First-principles data

Cu2 La5 Sb1 (I4/mcm)
functional: r²SCAN
total spin mag. moment incl. SO coupling: 0.52 μB per formula unit